Computed values

We ran PET-OMAD-S (machine-learned potential) on Ga2AsSb (P3m1) (at 8 GPa) and found that its lowest optical phonon at the zone centre (negative if imaginary) is 23.42 cm⁻¹.

We ran r2SCAN on Ir3Pd (I4/mmm) and found that its mean Bader basin volume (Ir) is 14.8 Å³ and its mean Bader basin volume (Pd) is 12.8 Å³.